Simulation summary

Fe3Si (Fm-3m) | DFT-PBEsol | unit cell volume 169.0 Å³ | number of formula units Z 4
MnHf (#187) | DFT-PBEsol (remark: not the ground state) | unit cell volume 34.83 Å³ | number of formula units Z 1
Nb2TaTi (#99) | MACE-MPA-0 (machine-learned potential) | unit cell volume (Z = 1) 71.82 Å³
Lu2Ge2O7 (#12) | DFT-r2SCAN | unit cell volume (22 atoms) 298.5 Å³
Al2BaSe4 (#66) | r2SCAN+rVV10 | unit cell volume 800.2 Å³ | number of formula units Z 4
Pb2MnSb6O18 (R3m) | PBE+U | unit cell volume (hexagonal axes, 81 atoms) 1072 Å³
SnGe (#119) | DFT-PBE | unit cell volume 95.05 Å³ | number of formula units Z 2 | volume per atom 23.76 Å³
BiInAu2Pt (#156) | MACE-MPA-0 (machine-learned potential) | unit cell volume (Z = 2) 254.2 Å³
WMnNaO4 (#91) | PBE+U | unit cell volume 367.4 Å³ | number of formula units Z 4
Cu2Al3 (P-3m1) | DFT-PBEsol | unit cell volume (Z = 1) 72.60 Å³
CsICl2 (#166) | PET-OMat-S (machine-learned potential) | unit cell volume (hexagonal axes) 469.7 Å³ | number of formula units Z 3
Na3ClI2 (#164) | DFT (LDA) | unit cell volume (Z = 1) 162.4 Å³
Al11NiY (#12) | DFT-r2SCAN | unit cell volume (Z = 2) 428.0 Å³ | volume per atom 16.46 Å³
AgTi4 (#139) | EAM (force field) | unit cell volume 179.2 Å³ | number of atoms in the cell 10
T-NbYO4 | SevenNet-0 (machine-learned potential) | unit cell volume (24 atoms) 308.4 Å³ | volume per atom 12.85 Å³
TiTa2W2Cr (C2/m) | DFT-r2SCAN | unit cell volume 194.7 Å³ | number of atoms in the cell 12 | volume per atom 16.23 Å³
Ga2TeS2 (#9) | DFT-r2SCAN | unit cell volume 502.2 Å³ | number of atoms in the cell 20
Au2NaRb3Sb2 (#6) | DFT-r2SCAN | unit cell volume (8 atoms) 280.0 Å³ | volume per atom 35.00 Å³
2H-SiC (P63mc) | DFT (LDA) | unit cell volume 40.58 Å³ | number of atoms in the cell 4
Sr4As2HBr (R-3m) | optB88-vdW | unit cell volume (hexagonal axes, Z = 3) 729.5 Å³
Sr6CSCl6 (#123) | DFT-r2SCAN | unit cell volume 410.5 Å³ | number of atoms in the cell 14 | volume per atom 29.32 Å³
Sn3Mg4Ca4Ge (#107) | DFT (LDA) | unit cell volume 608.2 Å³ | number of formula units Z 2 | volume per atom 25.34 Å³
ScAgO2 (#194) | DFT-PBEsol | unit cell volume (8 atoms) 108.6 Å³
ScIr2RhB2 (Cmmm) | r2SCAN+D3(BJ)-ATM | unit cell volume (12 atoms) 152.2 Å³ | volume per atom 12.68 Å³
PbCoEr (#186) | DFT-PBE | unit cell volume 497.8 Å³ | number of atoms in the cell 24
α-AlNa3F6 | r2SCAN0 | unit cell volume (20 atoms) 226.0 Å³ | volume per atom 11.30 Å³
Tl5CuY (#123) | mBEEF | unit cell volume (7 atoms) 175.0 Å³ | volume per atom 24.99 Å³
C12H20CoN2O12 (C2/m) | rVV10 | unit cell volume (94 atoms) 864.8 Å³ | volume per atom 9.200 Å³
HgSiNBi (#156) | r2SCAN+rVV10 | unit cell volume (Z = 1) 91.22 Å³
Ti8Si2C3N (Cm) | HSEsol | unit cell volume 338.8 Å³ | number of formula units Z 2
HgCu2GeS2Se2 (#42) | SevenNet-0 (machine-learned potential) | unit cell volume (Z = 4) 710.1 Å³ | volume per atom 22.19 Å³
Sn6Te5Se (#12) | DFT (LDA) | unit cell volume (Z = 2) 712.4 Å³